Rh4Sc3Sb3 (space group Imm2) was studied in r2SCAN, where its cell volume V equals 377.2 Å³, its number of formula units Z equals 2 and its volume per atom equals 18.86 Å³.
Within GFN1-xTB (tight binding), In6AlP5As2 (space group R3m) is found to have a unit cell volume (hexagonal axes) of 1089 Å³ and a number of formula units Z of 3.